tantalum titanium carbide (TaTiC) in R3m by r²SCAN → volume of the unit cell (hexagonal axes, 36 atoms) 486.2 Å³
barium calcium nickel fluoride (Ba$_{2}$CaNi$_{3}$F$_{12}$) in R$\bar{3}$m by r²SCAN+U → cell volume (hexagonal axes, Z = 3) 755.5 Å³
barium niobium oxide (Ba$_{9}$Nb$_{10}$O$_{30}$) in P$\bar{1}$ by r²SCAN → conventional cell volume 679.6 Å³, number of atoms in the cell 49, volume per atom 13.87 Å³
sodium indate (NaInO$_{2}$) in P6$_{3}$/mmc by r²SCAN → volume of the conventional unit cell 100.2 Å³, number of formula units Z 2, volume per atom 12.53 Å³
Co-Pt-Cu compound CoPtCu$_{5}$ in R3m by PBEsol → unit-cell volume (hexagonal axes, Z = 3) 250.9 Å³
Hf-Au-Cd compound HfAu$_{4}$Cd in C2/m by HSE06 → conventional cell volume (12 atoms) 223.0 Å³
yttrium molybdenum nitride (Y$_{2}$Mo$_{3}$N$_{6}$) in P6$_{3}$/mcm by r²SCAN → volume of the conventional unit cell (22 atoms) 259.6 Å³, volume per atom 11.80 Å³
MgNi2Cu3 in R-3m by PBEsol → unit-cell volume (hexagonal axes) 422.7 Å³, number of atoms in the cell 36, volume per atom 11.74 Å³
Mg3BePo4 in P-43m by HSE06 → volume of the conventional unit cell (8 atoms) 268.3 Å³
Sc-Pt-Zn compound ScPt$_{2}$Zn in P4/mmm by PBEsol → conventional cell volume (Z = 1) 62.25 Å³
SnVS$_{2}$Se$_{2}$ in P$\bar{3}$m1 by r²SCAN+rVV10 → volume of the conventional unit cell (Z = 1) 132.0 Å³
magnesium mercury selenide (Mg$_{3}$HgSe$_{4}$) in P$\bar{4}$3m by PET-OMat-S (machine-learned potential) → unit-cell volume (8 atoms) 222.8 Å³
cobalt aluminum silicide (Co$_{2}$AlSi) in Fm$\bar{3}$m by r²SCAN → cell volume (16 atoms) 172.8 Å³
zinc platinum oxide (ZnPtO$_{2}$) in P4$_{2}$/mmc by r²SCAN → conventional cell volume 99.12 Å³, number of formula units Z 2, volume per atom 12.39 Å³
AuYOSe in P4/nmm by r²SCAN → unit-cell volume 146.6 Å³, number of formula units Z 2
hafnium cobalt nickel silicide (Hf$_{3}$CoNi$_{2}$Si$_{3}$) in P3m1 by MACE-MPA-0 (machine-learned potential) → cell volume 147.8 Å³, number of formula units Z 1